{"compound": "La3Ni2Cu9", "space_group": "Immm, orthorhombic", "method": "r2SCAN", "density of states at the Fermi level [per eV per atom]": 0.40}